Q: What does DFT-LDA give for a (100)-oriented surface of KSnH (potassium tin hydride) (space group Ama2, No. 40) (11.7 Å film)?
A: The surface electron affinity is 2.82 eV.

Task: estimate the r2SCAN+U result for sarcopside-type Ni3(PO4)2 (space group P2_1/c, No. 14).
Answer: average frequency weighted by the Ni partial VDOS 216 cm-1, average frequency weighted by the P partial VDOS 636 cm-1 and average frequency weighted by the O partial VDOS 529 cm-1

Task: estimate the r²SCAN result for the Ga-Sn compound GaSn2 (space group C2/m, No. 12).
Answer: real part of the dielectric function at 633 nm -35 and imaginary part of the dielectric function at 633 nm 32

Q: What does r²SCAN give for a (112)-oriented surface of Ti-Ta-Al compound TiTaAl6 (space group P4/mmm, No. 123)?
A: The work function φ is 4.25 eV.

Q: What does r2SCAN+rVV10 with HSE06 band edges give for F substituting for Te in chalcopyrite LiAlTe2 (in the growth that favours it most)?
A: The E_form (E_F at midgap) is 2.07 eV.

Task: estimate the r²SCAN result for CdMgS2 (space group Pmn21).
Answer: ε(0) 7.5

Task: estimate the r²SCAN result for the Y-Rh-Pt-Au compound YRhPtAu (space group Pmmm, No. 47).
Answer: electric field gradient (EFG) V_zz at yttrium nuclei 0.89 ×10²¹ V/m², electric field gradient (EFG) V_zz at rhodium nuclei -4.20 ×10²¹ V/m² and EFG asymmetry parameter η at the Rh site 0.30

Task: estimate the WC result for L10 PdCu (space group P4/mmm, No. 123) (remark: doubtful).
Answer: electronic density of states near the Fermi level (within about 0.4 eV) 1.129 states/eV per atom

Q: What does r²SCAN give for beryl (Be3Al2Si6O18)?
A: The pressure derivative of the band gap is 25.4 meV/GPa, the computed band gap volume deformation potential is -4.72 eV, the computed hydrostatic deformation potential of the lowest direct gap (dE/d ln V) is -4.85 eV and the K is 186 GPa.
Experimentally, Be3Al2Si6O18 (P6/mcc) has a bulk modulus of 181 GPa (beryl, 298 K, adiabatic, isotropic average).

Q: What does r2SCAN+U give for SrAgNiF6 (space group P21/c)?
A: The nearest-neighbour Ni–F distance is 1.94 Å, the nearest-neighbour Ag–F distance is 2.11 Å and the nearest-neighbour Sr–F distance is 2.41 Å.

Task: estimate the r2SCAN+rVV10 result for α-Al (111)/hexagonal zinc sulfide (0001)A [4H polytype] (remark: this method failed a lab check: work of separation).
Answer: W_sep 1.04 J m-2

Q: What does a dielectric-dependent hybrid + spin-orbit coupling give for the interface of LaAl0.5Sc0.5O3 with potassium tantalate on a (001) SrTiO3 substrate?
A: The valence-band offset (LaAl0.5Sc0.5O3 minus KTaO3) is 0.127 eV, the computed E_g(LaAl0.5Sc0.5O3) is 6.456 eV and the computed E_g(KTaO3) is 3.854 eV.

Task: estimate the r2SCAN+U result for AgMnV2O7 (silver manganese vanadium oxide) (space group C2, No. 5) (at 300 K).
Answer: median phonon mean free path for heat conduction 1.2 nm, median phonon group velocity (heat-carrying modes) 2.0 km s⁻¹ and median phonon lifetime (heat-carrying modes) 0.73 ps

Task: estimate the HSE06 + spin-orbit coupling result for CaRu2P2 (calcium ruthenium phosphide) (space group I4/mmm, No. 139).
Answer: n_i(300 K) 4.9e+21 cm^-3, n_i(600 K) 4.9e+21 cm^-3 and n_i(900 K) 4.9e+21 cm^-3

Q: What does r2SCAN + spin-orbit coupling give for Tl(H2)(SH) (space group Pmc21)?
A: The magnitude of the valence-band spin splitting is 0.00 meV, the spin-orbit-induced spin splitting in the conduction band is 27 meV and the conduction band spin splitting parameter α_c is 0.34 eV Å.

Q: What does HSE give for Ca2ZnMoN4 (calcium zinc molybdenum nitride) (space group Pmn2_1, No. 31)?
A: The computed E_g is 3.35 eV.

Task: estimate the r²SCAN result for YFeGe (space group I4/mmm).
Answer: absorptive part ε_2 of the interband dielectric function averaged from 800 to 2500 nm 27

Q: What does r²SCAN give for rhombohedral NdOF (space group R-3m) (at 600 K)?
A: The median phonon mean free path for heat conduction is 13 nm, the median phonon group velocity (heat-carrying modes) is 2.9 km s⁻¹ and the median phonon lifetime (heat-carrying modes) is 4.3 ps.

Q: What does r2SCAN+U give for MnAuO3 (manganese gold oxide) (space group P2_1/m, No. 11)?
A: The bulk modulus K is 86 GPa.

Q: What does r2SCAN+rVV10 give for the Zn-Sn-Bi compound ZnSnBi2 (space group I-42d, No. 122)?
A: The C11 is 57.8 GPa, the C12 is 34.7 GPa, the C13 is 33.7 GPa, the C33 is 60.2 GPa, the C44 is 25.9 GPa and the C66 is 26.2 GPa.

Q: What does r2SCAN+U give for Co3V2O8 (space group Cmc21) (at 300 K)?
A: The median phonon mean free path for heat conduction is 50 nm, the median phonon group velocity (heat-carrying modes) is 3.4 km s⁻¹ and the median phonon lifetime (heat-carrying modes) is 14 ps.

Q: What does r2SCAN with HSE06 band edges give for Si substituting for B in BaHf(BO3)2 (space group R-3c, No. 167) (in the growth that favours it most)?
A: The defect formation energy at the valence band maximum (q = +1) is -1.66 eV, the defect formation energy at the valence band maximum (q = 0) is 2.04 eV and the defect formation energy at the valence band maximum (q = -1) is 6.20 eV.

Task: estimate the r2SCAN+rVV10 result for Zn(H2PO4)2·2H2O (space group P2_1/c, No. 14).
Answer: O 2p orbital occupancy per atom 5.0 and DOS-weighted average of E − E_VBM over occupied O 2p states -3.29 eV

Task: estimate the r2SCAN + spin-orbit coupling result for C12H7BrN2O2S (space group P-1).
Answer: magnitude of the valence-band spin splitting 0.00 meV, coefficient α of the SOC-induced valence-band spin splitting 0.00 eV Å, spin-orbit-induced spin splitting in the conduction band 0.00 meV and conduction band spin splitting parameter α_c 0.00 eV Å